DFT results

10H-ZnS (P6₃mc) was studied in r2SCAN+D3(BJ)-ATM, where its volume of the unit cell (20 atoms) equals 387.1 Å³.
GaBaH₅ (P2₁) was studied in r²SCAN, where its volume of the unit cell (14 atoms) equals 168.1 Å³.
Within r²SCAN, Ti3Al (P63/mmc) is found to have a volume of the unit cell of 132.4 Å³ and a number of atoms in the cell of 8.
Within PET-OMAD-S+D3(BJ) (machine-learned potential), Zn₄CdSSe₄ (I4̄m2) is found to have a volume of the unit cell of 440.8 Å³, a number of formula units Z of 2 and a volume per atom of 22.04 Å³.